BaLaCuTeS2 in Cmcm, no. 63 by r2SCAN+rVV10 and r2SCAN => electron Fröhlich coupling constant 1.97, conduction-band polaron binding energy 50 meV, electron polaron effective mass 1.1 m0, Fröhlich coupling constant α for holes 2.04, h⁺ polaron binding energy 51 meV, m_pol (holes) 1.1 m0
Zr3O3N2 in Cm by r²SCAN => electron Fröhlich coupling constant 1.97, conduction-band polaron binding energy 172 meV, electron polaron effective mass 1.6 m0, Fröhlich coupling constant α for holes 3.01, h⁺ polaron binding energy 265 meV, effective longitudinal optical phonon frequency 85 meV
Ca3ScRhO6 in R-3c, no. 167 by r²SCAN => electron Fröhlich coupling constant 5.73, Fröhlich coupling constant α for holes 3.19, h⁺ polaron binding energy 205 meV, m_pol (holes) 3.6 m0, effective longitudinal optical phonon frequency 62 meV
LuBi2O4Br in P4/mmm by r²SCAN => electron Fröhlich coupling constant 1.37, conduction-band polaron binding energy 61 meV, electron polaron effective mass 0.34 m0, effective longitudinal optical phonon frequency 44 meV
HfTiO4 in P1 by r²SCAN => electron Fröhlich coupling constant 6.98, Fröhlich coupling constant α for holes 4.49, h⁺ polaron binding energy 401 meV, effective longitudinal optical phonon frequency 84 meV
RbNdW2O8 in C2/c by r²SCAN => electron Fröhlich coupling constant 5.09, conduction-band polaron binding energy 332 meV, effective longitudinal optical phonon frequency 60 meV
Zn2SnGeAs4 in I-4 by r²SCAN => electron Fröhlich coupling constant 0.035, conduction-band polaron binding energy 1.1 meV, electron polaron effective mass 0.034 m0, Fröhlich coupling constant α for holes 0.112, h⁺ polaron binding energy 3.4 meV
BaCuF5 in Immm, no. 71 by r²SCAN => electron Fröhlich coupling constant 12.8, effective longitudinal optical phonon frequency 30 meV
ScTiTaO6 in P4_2nm, no. 102 by r²SCAN => electron Fröhlich coupling constant 3.39, conduction-band polaron binding energy 316 meV, electron polaron effective mass 5.9 m0, Fröhlich coupling constant α for holes 2.95, h⁺ polaron binding energy 274 meV, m_pol (holes) 3.8 m0
Na4Al3Ge3O12Cl in P-43n, no. 218 by r²SCAN => electron Fröhlich coupling constant 2.67, conduction-band polaron binding energy 151 meV, electron polaron effective mass 0.82 m0, effective longitudinal optical phonon frequency 54 meV
Sr2Mg2P3 in C2/m, no. 12 by r²SCAN => electron Fröhlich coupling constant 1.09, conduction-band polaron binding energy 38 meV, electron polaron effective mass 0.75 m0, Fröhlich coupling constant α for holes 1.21, h⁺ polaron binding energy 42 meV, m_pol (holes) 0.86 m0
cubic perovskite CsHgF3 by r²SCAN => electron Fröhlich coupling constant 3.25, conduction-band polaron binding energy 104 meV, electron polaron effective mass 0.71 m0, effective longitudinal optical phonon frequency 31 meV
Ag2B2SeS3 in C2 by r²SCAN => electron Fröhlich coupling constant 0.443, conduction-band polaron binding energy 16 meV, electron polaron effective mass 0.40 m0, Fröhlich coupling constant α for holes 0.826, h⁺ polaron binding energy 30 meV, m_pol (holes) 1.4 m0
Sr2CaAsN in P4/mmm, no. 123 by r2SCAN+rVV10 and r2SCAN => electron Fröhlich coupling constant 1.06, conduction-band polaron binding energy 32 meV, electron polaron effective mass 0.23 m0, Fröhlich coupling constant α for holes 1.40, h⁺ polaron binding energy 42 meV, m_pol (holes) 0.49 m0
Na3BiO3 in I-43m, no. 217 by r²SCAN => electron Fröhlich coupling constant 6.27, Fröhlich coupling constant α for holes 6.89, effective longitudinal optical phonon frequency 51 meV
paracelsian (barium aluminosilicate) by r²SCAN => electron Fröhlich coupling constant 3.01, conduction-band polaron binding energy 161 meV, electron polaron effective mass 0.90 m0, Fröhlich coupling constant α for holes 19.3, effective longitudinal optical phonon frequency 51 meV
zirconium trisulfide in Cmcm, no. 63 by r2SCAN+rVV10 and r2SCAN => electron Fröhlich coupling constant 0.707, conduction-band polaron binding energy 27 meV, electron polaron effective mass 0.91 m0, Fröhlich coupling constant α for holes 1.03, h⁺ polaron binding energy 40 meV, effective longitudinal optical phonon frequency 38 meV
iodide sodalite (Na4Al3Si3O12I) by r²SCAN => electron Fröhlich coupling constant 2.92, conduction-band polaron binding energy 150 meV, electron polaron effective mass 0.84 m0, effective longitudinal optical phonon frequency 49 meV
La2InAlO6 in P2_1/c, no. 14 by r²SCAN => electron Fröhlich coupling constant 2.19, conduction-band polaron binding energy 148 meV, electron polaron effective mass 1.0 m0, Fröhlich coupling constant α for holes 3.56, h⁺ polaron binding energy 246 meV, m_pol (holes) 3.8 m0
CdCrO4 in Cmcm by r²SCAN => electron Fröhlich coupling constant 4.30, conduction-band polaron binding energy 209 meV, Fröhlich coupling constant α for holes 3.03, h⁺ polaron binding energy 142 meV, m_pol (holes) 2.8 m0, effective longitudinal optical phonon frequency 45 meV
palladium sulfate in C2/c, no. 15 by r²SCAN => electron Fröhlich coupling constant 2.18, conduction-band polaron binding energy 186 meV, electron polaron effective mass 6.0 m0, effective longitudinal optical phonon frequency 83 meV
LaGaO3 in Pm-3m by r²SCAN => electron Fröhlich coupling constant 2.45, conduction-band polaron binding energy 148 meV, electron polaron effective mass 1.0 m0, Fröhlich coupling constant α for holes 4.49, h⁺ polaron binding energy 280 meV
zinc germanium nitride in P2_1/c, no. 14 by r²SCAN => electron Fröhlich coupling constant 0.514, conduction-band polaron binding energy 40 meV, electron polaron effective mass 0.22 m0, Fröhlich coupling constant α for holes 1.79, h⁺ polaron binding energy 140 meV
Ba2CdAs2 in Cmc2_1, no. 36 by r2SCAN+rVV10 and r2SCAN => electron Fröhlich coupling constant 0.497, conduction-band polaron binding energy 10 meV, electron polaron effective mass 0.18 m0, Fröhlich coupling constant α for holes 0.800, h⁺ polaron binding energy 17 meV, m_pol (holes) 0.41 m0
SrYAgSeS2 in Cmcm, no. 63 by r²SCAN => electron Fröhlich coupling constant 2.52, conduction-band polaron binding energy 68 meV, electron polaron effective mass 1.5 m0, Fröhlich coupling constant α for holes 2.49, h⁺ polaron binding energy 68 meV, m_pol (holes) 1.5 m0
Ruddlesden-Popper rubidium tetrachlorocadmate by r2SCAN+rVV10 and r2SCAN => electron Fröhlich coupling constant 5.06, conduction-band polaron binding energy 101 meV, electron polaron effective mass 2.3 m0, Fröhlich coupling constant α for holes 6.86, effective longitudinal optical phonon frequency 18 meV
Sr3BiN in P63/mmc by r2SCAN+rVV10 and r2SCAN => electron Fröhlich coupling constant 0.541, conduction-band polaron binding energy 13 meV, electron polaron effective mass 0.11 m0, Fröhlich coupling constant α for holes 0.767, h⁺ polaron binding energy 18 meV, m_pol (holes) 0.21 m0
BaZnSnF6 in P3, no. 143 by r²SCAN => electron Fröhlich coupling constant 5.76, Fröhlich coupling constant α for holes 11.8, effective longitudinal optical phonon frequency 37 meV
CaLa2HfO6 in R3, no. 146 by r²SCAN => electron Fröhlich coupling constant 3.33, conduction-band polaron binding energy 230 meV, Fröhlich coupling constant α for holes 5.14, h⁺ polaron binding energy 359 meV, effective longitudinal optical phonon frequency 65 meV
sodium germanate in Cmc2_1, no. 36 by r²SCAN => electron Fröhlich coupling constant 2.14, conduction-band polaron binding energy 132 meV, electron polaron effective mass 0.66 m0, effective longitudinal optical phonon frequency 60 meV
BaAgBiS3 in P2_1/m, no. 11 by r2SCAN+rVV10 and r2SCAN => electron Fröhlich coupling constant 1.82, conduction-band polaron binding energy 51 meV, electron polaron effective mass 0.72 m0, Fröhlich coupling constant α for holes 3.87, h⁺ polaron binding energy 111 meV, effective longitudinal optical phonon frequency 27 meV